compound, symmetry, theory, polycrystalline transverse sound velocity [km s⁻¹], elastic Debye temperature θD [K]
Ga4P2AsSb, P-42m, r²SCAN, 3.104, 361.0